When rhombohedral ordered Ge1.5Si1.5C4 [R3m] is calculated with r²SCAN, the unit cell volume (hexagonal axes, 42 atoms) is 439.1 Å³.
We ran HSE on orthorhombic V5AlC2 [Immm] and found that its volume of the unit cell is 179.6 Å³ and its number of formula units Z is 2.
When tetragonal Ta2MnPt9 [P4/mmm] is calculated with HSE, the conventional cell volume is 185.2 Å³ and the number of formula units Z is 1.
We ran MACE-MPA-0 (machine-learned potential) on SnSi4C5 [I-4m2] and found that its conventional cell volume is 231.2 Å³ and its number of formula units Z is 2.